Calculated properties

Task: estimate the r²SCAN result for HfCu4Zn8 (space group I4/mmm, no. 139).
Answer: N(EF) including spin-orbit coupling 0.33 per eV per atom and cohesive energy Ec including the spin-orbit interaction 2.72 eV per atom

Task: estimate the r²SCAN result for IrZn4Ga (space group C2/c).
Answer: N(EF) including spin-orbit coupling 0.15 per eV per atom

Q: What does r²SCAN give for RhPt5 (space group C2/m, no. 12)?
A: The N(EF) including spin-orbit coupling is 1.29 per eV per atom and the cohesive energy Ec including the spin-orbit interaction is 5.18 eV per atom.

Task: estimate the r²SCAN result for Ni2TaAl (space group P63/mmc, no. 194).
Answer: N(EF) including spin-orbit coupling 0.50 per eV per atom and cohesive energy Ec including the spin-orbit interaction 5.55 eV per atom

Q: What does r²SCAN give for Sc4Ir2CuZn (space group R-3m, no. 166)?
A: The N(EF) including spin-orbit coupling is 0.62 per eV per atom and the cohesive energy Ec including the spin-orbit interaction is 5.03 eV per atom.

Task: estimate the r²SCAN result for Mg2Pd2Sn (space group Immm, no. 71).
Answer: N(EF) including spin-orbit coupling 0.37 per eV per atom

Task: estimate the r²SCAN result for ZrRh4Zn2Sn (space group P4/mmm, no. 123).
Answer: N(EF) including spin-orbit coupling 0.19 per eV per atom

Q: What does r²SCAN+rVV10 give for RbAm2Cl6 (space group P-31m, no. 162)?
A: The N(EF) including spin-orbit coupling is 1.54 per eV per atom.

Task: estimate the r²SCAN result for Zr6Zn5Sn (space group Immm, no. 71).
Answer: N(EF) including spin-orbit coupling 0.71 per eV per atom

Task: estimate the r²SCAN+rVV10 result for Ca8Bi5S (space group I-4).
Answer: N(EF) including spin-orbit coupling 0.32 per eV per atom

Task: estimate the r²SCAN result for Ti2FeIr9 (space group P4/mmm, no. 123).
Answer: N(EF) including spin-orbit coupling 0.77 per eV per atom and cohesive energy Ec including the spin-orbit interaction 6.50 eV per atom

Q: What does r²SCAN give for Ti6VSb (space group Amm2)?
A: The N(EF) including spin-orbit coupling is 0.83 per eV per atom.

Task: estimate the r²SCAN result for V2RhPtH (space group P4/mmm, no. 123).
Answer: N(EF) including spin-orbit coupling 0.49 per eV per atom and cohesive energy Ec including the spin-orbit interaction 4.87 eV per atom

Q: What does r²SCAN give for Sc4RhAu3 (space group Pmmm, no. 47)?
A: The N(EF) including spin-orbit coupling is 0.68 per eV per atom.

Q: What does r²SCAN give for La5Pd2Au (space group I4/mcm, no. 140)?
A: The N(EF) including spin-orbit coupling is 0.91 per eV per atom.

Q: What does r²SCAN give for Zr2Ta (space group C2/m)?
A: The N(EF) including spin-orbit coupling is 0.88 per eV per atom and the cohesive energy Ec including the spin-orbit interaction is 6.13 eV per atom.

Q: What does r²SCAN give for Cr3Ir5 (space group Cmmm, no. 65)?
A: The N(EF) including spin-orbit coupling is 0.65 per eV per atom and the cohesive energy Ec including the spin-orbit interaction is 5.55 eV per atom.

Task: estimate the r²SCAN result for Nb4Sn2CN (space group P-3m1, no. 164).
Answer: N(EF) including spin-orbit coupling 0.42 per eV per atom

Task: estimate the r²SCAN result for BaPdPtIn2 (space group P4/nmm, no. 129).
Answer: N(EF) including spin-orbit coupling 0.57 per eV per atom

Q: What does r²SCAN give for Ca2MgIr2Sn3 (space group Cm)?
A: The N(EF) including spin-orbit coupling is 0.42 per eV per atom.

Task: estimate the r²SCAN+rVV10 result for ordered Ba0.5Sr0.5AuBi (space group P-3m1, no. 164).
Answer: N(EF) including spin-orbit coupling 0.04 per eV per atom

Task: estimate the r²SCAN+rVV10 result for NbRuTe (space group R-3m, no. 166).
Answer: N(EF) including spin-orbit coupling 0.61 per eV per atom

Task: estimate the r²SCAN result for Hf2ZrPd2 (space group P4/mbm).
Answer: N(EF) including spin-orbit coupling 0.78 per eV per atom

Task: estimate the r²SCAN result for La2Pt6ZnP (space group Pmmn).
Answer: N(EF) including spin-orbit coupling 0.51 per eV per atom and cohesive energy Ec including the spin-orbit interaction 5.31 eV per atom

Task: estimate the r²SCAN+rVV10 result for ordered Hg0.8Cd0.2Se (space group I-4m2, no. 119).
Answer: N(EF) including spin-orbit coupling 0.00 per eV per atom

Task: estimate the r²SCAN+rVV10 result for BaPtCuBi2 (space group P21/m, no. 11).
Answer: N(EF) including spin-orbit coupling 0.30 per eV per atom

Task: estimate the r²SCAN result for PuReB2 (space group Pnma).
Answer: N(EF) including spin-orbit coupling 0.80 per eV per atom

Task: estimate the r²SCAN result for YWMnSi2 (space group I-4m2, no. 119).
Answer: N(EF) including spin-orbit coupling 0.51 per eV per atom and cohesive energy Ec including the spin-orbit interaction 5.34 eV per atom

Q: What does r²SCAN+rVV10 give for Ag5Sn2Se7 (space group C2, no. 5)?
A: The N(EF) including spin-orbit coupling is 0.42 per eV per atom.

Q: What does r²SCAN give for Mg2Au3Sn (space group P4/mmm, no. 123)?
A: The N(EF) including spin-orbit coupling is 0.24 per eV per atom.

Task: estimate the r²SCAN result for Pt5Al3 (space group Cmmm).
Answer: N(EF) including spin-orbit coupling 0.32 per eV per atom and cohesive energy Ec including the spin-orbit interaction 5.48 eV per atom

Q: What does r²SCAN give for Hf2ZrNiCu2Ga3 (space group Amm2)?
A: The N(EF) including spin-orbit coupling is 0.34 per eV per atom.